Calculated properties

Formula  Symmetry  Functional  Result
BiS<sub>2</sub>  C2/m, #12  HSE06 + SOC  undoped electrical conductivity over relaxation time along the best-conducting direction at 600 K 7.6e-05 ×10¹⁸ per Ω m s; undoped electrical conductivity over relaxation time along the best-conducting direction at 900 K 0.0080 ×10¹⁸ per Ω m s; σ<sub>2</sub>/τ (undoped, 600 K) 4.9e-05 ×10¹⁸ per Ω m s; σ<sub>2</sub>/τ (undoped, 900 K) 0.0057 ×10¹⁸ per Ω m s; smallest principal value of intrinsic σ/τ at 600 K 1.3e-05 ×10¹⁸ per Ω m s; smallest principal value of intrinsic σ/τ at 900 K 0.0014 ×10¹⁸ per Ω m s
Ag<sub>8</sub>Te<sub>3</sub>Se  P1, #1  HSE06 + SOC  intrinsic electrical conductivity divided by the relaxation time at 300 K 3.8e-05 ×10¹⁸ per Ω m s; intrinsic electrical conductivity divided by the relaxation time at 600 K 0.023 ×10¹⁸ per Ω m s; intrinsic electrical conductivity divided by the relaxation time at 900 K 0.24 ×10¹⁸ per Ω m s